Q: What does HSE06, on the structure from r²SCANh give for Lu1 Mo1 O4 (#2)?
A: The electronic permittivity in HSE06 is 4.89.

Q: What does r²SCAN + spin-orbit coupling give for p-type carriers in chalcopyrite MgSnSb2 (remark: The undoped crystal's own electrons and holes change the coefficient by 10 μV/K or more up to 10¹⁹ per cm³ at 900 K, and the second set's often at heavier doping and lower temperature too. Those values hang on the gap, and on giving electrons and holes the same relaxation time. r2SCAN usually makes a gap too narrow. HSE06 gives these bands a gap of 0.85 eV)?
A: The Seebeck coefficient at 900 K (doping 1e+18 per cm³) is 176 μV/K, the Seebeck coefficient at 900 K (doping 1e+19 per cm³) is 386 μV/K, the Seebeck coefficient at 900 K (doping 1e+20 per cm³) is 214 μV/K and the Seebeck coefficient at 900 K (doping 1e+21 per cm³) is 85 μV/K.

Q: What does r²SCAN give for Al3 Ca2 (#63)?
A: The ratio of the second-greatest to the greatest of the three principal plasma energies is 0.64, the share of sunlight that a flat surface absorbs is 39 %, the plasmonic quality −ε1/ε2 at 1064 nm is 0.11, the reflectance at 1064 nm is 58 % and the contrast of the reflectance between polarisations at 1064 nm is 48 points.

Task: estimate the r²SCAN+rVV10 with HSE06 band edges result for a scandium vacancy (VSc) in Sc1 Se3 Y1 (#12) (defect at 2d (0, 0.5, 0.5), synthesis conditions under which it forms most readily) (remark: further charges may be stable).
Answer: formation energy with Fermi level at valence band top (charge +1) 2.66 eV, formation energy with Fermi level at valence band top (charge 0) 3.10 eV, formation energy with Fermi level at valence band top (charge -1) 3.25 eV, formation energy with Fermi level at valence band top (charge -2) 3.27 eV and formation energy with Fermi level at valence band top (charge -3) 3.57 eV

Task: estimate the r²SCAN result for Sn-119 Moessbauer spectrometry of Sn5 Sr2 Zn3 (#72).
Answer: mean isomer shift against CaSnO3 or SnO2 2.22 mm/s

Task: estimate the HSE06 + spin-orbit coupling result for electrons in BiN2F5 (Immm).
Answer: Seebeck coefficient at 600 K (doping 1e+18 per cm³) -648 μV/K, Seebeck coefficient at 600 K (doping 1e+19 per cm³) -450 μV/K, Seebeck coefficient at 600 K (doping 1e+20 per cm³) -258 μV/K and Seebeck coefficient at 600 K (doping 1e+21 per cm³) -102 μV/K

Task: estimate the PET-OMAD-S (machine-learned potential) result for Cs2TaSBr5 (I4mm).
Answer: shear modulus (Hill average) 6.10 GPa, Young's modulus (Hill average) 15.60 GPa, elastic constant C11 24.02 GPa, elastic constant C12 5.28 GPa, elastic constant C13 7.95 GPa and elastic constant C33 16.11 GPa

Q: What does HSEsol give for a neutral nitrogen vacancy (VN) (site 4 of 6) in Al5 Ga1 N6 (#156) (48-site supercell)?
A: The calculated gap between filled and empty levels is 0.000 eV.

Q: What does r²SCAN+rVV10 give for Bi2 In1 S6 Tl3 (#12)?
A: The calculated least direct gap is 1.35 eV and the calculated band gap with spin-orbit coupling is 0.82 eV.

Q: What does r²SCAN+D4 give for Na2 O7 W2 (#64)?
A: The static permittivity is 8.6.
Experiment gives Na2 O7 W2 (Cmce) a static permittivity of 8.1 (ceramic, microwave frequency).

Q: What does r²SCAN and HSE06 give for Cu1 F4 Pd1 (#14)?
A: The static permittivity is 4.5.

Task: estimate the r²SCAN result for Cs3K2TcO6 (C2/m).
Answer: volume 19.3 Å³/atom

Task: estimate the r²SCAN+rVV10 result for Cs2 Pd3 S4 (#69) (remark: without LO-TO splitting).
Answer: top optical phonon 358 cm-1

Task: estimate the r²SCAN result for K3Sr2IrO6 (C2/m).
Answer: energy above hull 35 meV/atom, cohesive energy 4.41 eV/atom, density 4.99 g/cm³ and formation energy with spin-orbit coupling -1.894 eV/atom

Task: estimate the r²SCAN+rVV10 result for AgMg(110) in contact with MoSi2(101).
Answer: work of separation 2.23 J/m², work of adhesion (at most twice the metal's surface energy) 2.18 J/m², contact angle 0 degrees and spacing 2.01 Å

Q: What does r²SCAN with the coupling to phonons give for Al1 N2 Ti1 (#166)?
A: The Sommerfeld coefficient γ in r2SCAN, with any correction for spin-orbit coupling is 4.44 mJ/(mol K²).

Q: What does r²SCAN+rVV10 give for C3H10Cl2N2Pd (Pbcm)?
A: The electrons per atom (filled shells, N 2p) is 3.9, the band centre from the valence band top (filled shells, N 2p) is -6.59 eV, the electrons per atom (filled shells, H 1s) is 0.6, the band centre from the valence band top (filled shells, H 1s) is -6.08 eV, the electrons per atom (filled shells, Pd 4d) is 8.8 and the band centre from the valence band top (filled shells, Pd 4d) is -2.02 eV.

Task: estimate the HSE06 result for lead replacing aluminum (PbAl) (next to 6 Al and 8 Ru) in Al4 Cu1 Ru3 (#47) (1 out of 16).
Answer: density of states within about 0.4 eV of the Fermi level 0.177 states/eV per atom

Q: What does r²SCAN+rVV10 give for the 2D heterostructure SnS2/In2Se3-oct?
A: The binding energy is 12.3 meV/Å², the spacing is 3.45 Å and the interface dipole is -0.0308 eV.

Task: estimate the r²SCAN result for the (10-10) surface of dhcp FeH (P63/mmc).
Answer: work function 4.72 eV

Q: What does r²SCAN with HSE06 band edges give for a cobalt vacancy (VCo) in skutterudite Co2Ge3S3 (on the 18f position with (x, y, z) = (0.0, 0.5, 0.76)) (remark: further charges may be stable)?
A: The unpaired electrons (charge 0) is 1.

Q: What does linear response in r²SCAN give for As1 S2 Tm3 (#71)?
A: The electron-phonon coupling λ is 0.43.

Task: estimate the r²SCAN result for Ca1 Hf2 N4 Sr1 (#99).
Answer: lowest optical phonon at the zone centre (negative if imaginary) -60.27 cm⁻¹

Q: What does LC-ωPBE give for O6 Ta1 Ti1 V1 (#102)?
A: The calculated band gap is 8.15 eV.